Computed values

According to PET-MAD-S 1.6 (machine-learned potential), Ca₂Sn₂SeS₃ (I4/mmm, no. 139) has an E_form of -1.42 eV atom⁻¹.
At the r2SCAN level, Co₄Pt (I4/m, no. 87) shows a magnitude of the Co spin magnetic moment with spin-orbit coupling of 2.03 Bohr magnetons, a magnitude of the Pt spin magnetic moment with spin-orbit coupling of 0.39 Bohr magnetons and a spin contribution to the total magnetic moment with SOC of 8.00 μB per formula unit.
At the r2SCAN level, SrInAl (C2/m, no. 12) shows an elastic stiffness constant C46 of 2.7 GPa.
According to r2SCAN, K₂NaMnH₆ (Fm3̄m, no. 225) has an average volume per atom of 12.8 Å^3/atom.